According to DFT-r2SCAN, Na2CoSe2 in Ibam, No. 72 has a cv at 298 K of 0.455 J g⁻¹ K⁻¹.
At the SevenNet-l3i5+D3(BJ) (machine-learned potential) level, CsMo3Te3 in P63/m, No. 176 shows an elastic stiffness coefficient c44 of 12.52 GPa, a νH of 0.293, a polycrystalline P-wave velocity of 2.570 km/s, a polycrystalline transverse sound velocity of 1.391 km/s and a Debye temperature from elastic constants of 151.1 K.
According to DFT-r2SCAN, Mg2Ru12P7 in P-6, No. 174 has a mean imaginary part of the interband dielectric function from 800 to 2500 nm of 33.
According to DFT-r2SCAN, double perovskite Sr2HoTaO6 (remark: 4f levels left out) has an E_hull of 0.0 meV/atom, a density ρ of 7.32 g/cm^3 and a ΔHf (incl. SOC) of -3.479 eV per atom.
According to HSE06 with spin–orbit coupling, hole carriers in LaYZr2O7 in Imma, No. 74 has a (PF/τ)_max (300 K) of 30 ×10¹⁰ W/(m K² s), a (PF/τ)_max (600 K) of 37 ×10¹⁰ W/(m K² s) and a (PF/τ)_max (900 K) of 36 ×10¹⁰ W/(m K² s).
At the DFT-r2SCAN level, Sn5Te6 in R-3m shows a density ρ of 6.27 g/cm^3, an energy above the lowest-energy combination of other phases of -1 meV/atom, an energy of cohesion of 2.97 eV per atom and a density of states at the Fermi level of 0.44 per eV per atom.
According to DFT-r2SCAN, Rb4NaH5 in R-3m, No. 166 (remark: without LO-TO splitting) has a highest-frequency Γ mode without LO–TO splitting of 794 cm^-1.
At the DFT-r2SCAN level, BaSrAu2Si4P6 in Pm, No. 6 shows a V/N of 23.0 Å³ per atom.